Simulation summary

| Crystal | Space group | System | Functional | Remark | Result |
|---|---|---|---|---|---|
| hafnium tin oxide (HfSnO₄) | Cmmm, No. 65 | Al_Hf | r2SCAN with HSE06 band edges | further charges may be stable | emission width at 300 K (electron capture at charge 0) 0.68 eV |
| moissanite-6H (carborundum) | - | V_C, 2b site (1/3, 2/3, 0.04) | r2SCAN with HSE06 band edges | - | emission width at 300 K (hole capture at charge +1) 0.50 eV |